Formula & Symmetry & Theory & Result \\
\hline
K2FeGeO4 & I-4 & harmonic phonons (r2SCAN+U, with PBEsol+U's Born charges) & wavenumber of the largest imaginary mode at the r²SCAN+U level (written as negative, 0 if absent) 0 cm^-1; maximum phonon frequency ω_max calculated with r²SCAN+U 778 cm^-1; ⟨ωph⟩ (r2SCAN+U) 301 cm^-1; first phononic bandgap edge ratio f_upper/f_lower from r2SCAN+U (1 when there is no gap) 1.05; E_ZPE (r²SCAN+U) 55.9 meV/atom; lattice vibrational entropy at 298 K from r²SCAN+U harmonic phonons 202.4 J/(mol K) \\
Nb2CBi2 & R-3m & r2SCAN+rVV10 & energy above the ground-state hull 28 meV/atom; atomisation energy per atom 5.61 eV atom⁻¹; density of states at the Fermi level 0.47 per eV per atom; bare linear specific-heat coefficient γb 5.55 mJ/(mol K²); ρ 9.83 g/cc; formation enthalpy with spin-orbit coupling -0.319 eV atom⁻¹ \\
monoclinic Ir10MoTa & C2/m & PBEsol+DMFT & electronic specific-heat coefficient γ 17.76 mJ/(mol K²) \\
Cr3Fe & Pm-3n & PBEsol+DMFT & electronic specific-heat coefficient γ 23.608 mJ/(mol K²) \\